Simulation summary

Crystal & Symmetry & Theory & Result \\
\hline
K2PtCl3F & Amm2 & r2SCAN meta-GGA & conventional cell volume (14 atoms) 356.6 Å³ \\
elpasolite ScNaCs$_2$F$_6$ & No. 225 & r2SCAN meta-GGA & conventional cell volume (Z = 4) 686.0 Å³ \\